Calculated properties

Compound; Space group; Method; Rms displacement along one axis (O, 0 K) [pm]; Rms displacement along one axis (O, 300 K) [pm]; Rms displacement along one axis (Sc, 0 K) [pm]; Rms displacement along one axis (Sc, 300 K) [pm]; Rms displacement along one axis (Y, 0 K) [pm]; Rms displacement along one axis (Y, 300 K) [pm]
orthorhombic YScO3; Pnma; r2SCAN; 5.7; 8.3; 3.9; 6.2; 3.7; 7.2